Compound; Space group; Functional; Conventional cell volume [Å³]; Number of atoms in the cell; Volume per atom [Å³]
tetragonal TiWO5; I4mm; DFT (PBEsol); 241.4; 14; 17.24